[r2SCAN+rVV10] Li2Si4O9 (lithium tetrasilicate) [P42]: volume = 12.4 Å³ per atom